Simulation summary

tetragonal rubidium barium vanadium fluoride (RbBa2V2F11) (space group I4/mmm) / r2SCAN+U / electron effective mass m*: 25.00 m_0
P3_121 Te(10-10) covered by I4/mmm CaO2(001) / r2SCAN+rVV10 / interfacial work of separation: 0.418 J m-2 / closest atomic contact across the interface: 1.85 Å / dipole potential step across the interface: 0.585 eV